Computed values

We ran r2SCAN meta-GGA on Sm2CN3Cl in #65 and found that its conventional cell volume (28 atoms) is 464.5 Å³.

We ran r2SCAN+rVV10 on niobium oxytrichloride (NbOCl3) in #113 and found that its cell volume V is 455.8 Å³, its number of formula units Z is 4 and its volume per atom is 22.79 Å³.